Calculated properties

When Cs2Np2VSe6 (C2/m) is calculated with r2SCAN+rVV10, the CBM effective mass is 9.90 m_0.

When Tm2HoRb3O6 (No. 12) is calculated with r²SCAN, the CBM effective mass is 0.57 m_0.

When Rb2TeSeS4 (No. 1) is calculated with MGGAC, the CBM effective mass is 0.99 m_0.

We ran WC on RbCsAs2O5 (No. 1) and found that its CBM effective mass is 1.22 m_0.

When Cu2NaAsTe4 (No. 121) is calculated with r²SCAN, the CBM effective mass is 0.08 m_0.

When ReCs2IBr5 (No. 107) is calculated with r2SCAN+rVV10, the CBM effective mass is 2.60 m_0.

We ran r²SCAN on Mg2ScCr3Se8 (R-3m) and found that its CBM effective mass is 1.40 m_0.

When NiAgNa2Br6 (No. 1) is calculated with r2SCAN+U+rVV10, the CBM effective mass is 1.30 m_0.

We ran MVS on LuGdO3 (No. 164) (superlattice period 2 + 2) and found that its CBM effective mass is 1.13 m_0.

We ran rVV10 on TiZr2S4Se2 (No. 8) (remark: doubtful) and found that its CBM effective mass is 0.71 m_0.

When Pb3Se2S (No. 71) is calculated with r2SCAN+rVV10, the CBM effective mass is 0.17 m_0.

When BaAgF6 (P-1) is calculated with r²SCAN, the CBM effective mass is 9.10 m_0.